Simulation summary

Stillinger-Weber (force field) gives CdZn4S4Se [R3m] a unit cell volume (hexagonal axes, 30 atoms) of 641.6 Å³.

DFT (r2SCAN) predicts that Cu2SeS [P-3m1] has a volume of the conventional unit cell of 153.7 Å³ and a number of formula units Z of 2.

r2SCAN+rVV10 gives Li3LuI6 [C2] a unit cell volume (Z = 2) of 645.6 Å³.

DFT (r2SCAN) gives Pd2TiO6 [C2/m] a unit-cell volume of 528.5 Å³ and a number of formula units Z of 4.

DFT (r2SCAN) gives CaHgSn [P6_3/mmc] a conventional cell volume (Z = 2) of 165.1 Å³.

DFT (r2SCAN) predicts that Ta4CuGa [I422] has a unit-cell volume (12 atoms) of 196.0 Å³.

LAK predicts that InAgZn [P-6m2] has a volume of the conventional unit cell (Z = 1) of 63.58 Å³.

DFT (PBE) predicts that Zr2HfNbO8 [I-42m] has a unit cell volume of 272.6 Å³, a number of atoms in the cell of 24 and a volume per atom of 11.36 Å³.

DFT (PBEsol) gives Ni5Al3 [Cmmm] a unit cell volume of 181.1 Å³ and a number of formula units Z of 2.

PET-OMat-S (machine-learned potential) gives MgCd2ZnSe4 [Amm2] a volume of the unit cell (16 atoms) of 439.9 Å³.

DFT (PBE) gives Ca4ZnO5 [I4/mmm] a cell volume V of 266.7 Å³ and a number of formula units Z of 2.

SevenNet-0 (machine-learned potential) predicts that NaLiAl2O4 [C2/m] has a unit cell volume of 146.4 Å³, a number of formula units Z of 2 and a volume per atom of 9.151 Å³.

DFT (PBEsol) predicts that ordered Sn0.25Si0.25Ge0.5 [P3m1] has a unit cell volume of 99.08 Å³ and a number of atoms in the cell of 4.

GFN1-xTB (tight binding) gives wurtzite InN [P63mc] a cell volume V of 69.65 Å³ and a number of atoms in the cell of 4.

DFT (r2SCAN) predicts that CaYAgZn [P4mm] has a conventional cell volume of 95.88 Å³ and a number of atoms in the cell of 4.

hybrid DFT (HSE06) gives rubidium germanium chloride (RbGeCl3) [R3m] a unit cell volume (hexagonal axes, Z = 3) of 515.7 Å³ and a volume per atom of 34.38 Å³.